| formula | space group | theory | band gap at 300 K in r2SCAN+rVV10 [eV] |
|---|---|---|---|
| strontium selenogallate | #66 | r²SCAN | 1.99 |